Computed values

crystal	space group	case	functional	magnetic moment [μB/atom]
MgCoZn	Imma	-	r2SCAN meta-GGA	0.00
Pd₃Fe₂	Cmcm, orthorhombic	uudd state	r2SCAN meta-GGA	0.00
TeO₂ (tellurium(IV) oxide)	Pnma, orthorhombic	-	r2SCAN+D4	0.00
Mn₂RbCs₃Cl₉	P3̄m1, trigonal	-	r2SCAN+U+rVV10	0.60
Cu2Zn3O4	Pca21	-	r2SCAN meta-GGA	0.00
NiCu₂SiO₄	P2/m, monoclinic	-	HLE17	0.25
Ir₃Os₂Nb₃	P4₂/n, tetragonal	-	r2SCAN meta-GGA	0.00
AgVS₂O₈	C2/m, monoclinic	-	r2SCAN+U	0.17